DFT results

Q: What does r²SCAN give for matlockite-type BaHCl?
A: The gravimetric heat capacity at constant volume (298 K) is 0.328 J/g·K.

Task: estimate the r2SCAN+U result for Sr$_2$Mn$_2$O$_5$ (Pbam).
Answer: gravimetric heat capacity at constant volume (298 K) 0.499 J/g·K